First-principles data

Task: estimate the LDA result for ZrTaWMo (Pm).
Answer: E_form 0.0 eV per atom

Q: What does r²SCAN give for orthorhombic SrRuIn4 (Cmcm, no. 63)?
A: The E_form is -0.3 eV per atom.

Q: What does PET-MAD-S 1.6 (machine-learned potential) give for rhombohedral FrRb2Ag3Sb2 (R-3m, no. 166)?
A: The E_form is -0.4 eV per atom.

Task: estimate the r²SCAN result for orthorhombic ordered SrSe0.25Te0.5S0.25 (Cmmm, no. 65).
Answer: E_form -2.2 eV per atom

Task: estimate the r²SCAN result for tetragonal Hf5FePd14 (P4/m, no. 83).
Answer: E_form -0.8 eV per atom

Q: What does optB86b-vdW give for cubic LuCu6Se8 (Fm-3m, no. 225) (remark: doubtful: it includes the strain energy of another functional's geometry)?
A: The E_form is -0.2 eV per atom.

Q: What does r²SCAN give for Mg4PdBi (C2/c)?
A: The E_form is -0.3 eV per atom.

Task: estimate the r²SCAN+rVV10 result for cubic K16LiMgV8Mn6H48 (Fm-3m, no. 225).
Answer: E_form -0.3 eV per atom

Task: estimate the rSCAN result for tetragonal TiRuPdGa (I-4m2, no. 119).
Answer: E_form -0.7 eV per atom

Q: What does SCAN give for rhombohedral ScGaO3 (R-3, no. 148) (remark: doubtful: it includes the strain energy of another functional's geometry)?
A: The E_form is -2.9 eV per atom.

Task: estimate the r²SCAN+rVV10 result for monoclinic Rb2Sc2USe6 (C2/m, no. 12).
Answer: E_form -1.8 eV per atom

Q: What does r²SCAN give for monoclinic Hf2CoSb (P21/m, no. 11)?
A: The E_form is -0.5 eV per atom.

Task: estimate the r²SCAN result for orthorhombic NaCmSiO4 (Pnma, no. 62).
Answer: E_form -3.1 eV per atom

Task: estimate the r²SCAN result for In3AlSbN3 (Pmm2).
Answer: E_form -0.1 eV per atom

Task: estimate the SevenNet-l3i5 (machine-learned potential) result for MnFe6Co (P4/mmm).
Answer: E_form 0.0 eV per atom

Q: What does HSE give for tetragonal Hf2MoPb (P4/mmm, no. 123) (remark: doubtful: it includes the strain energy of another functional's geometry)?
A: The E_form is -0.2 eV per atom.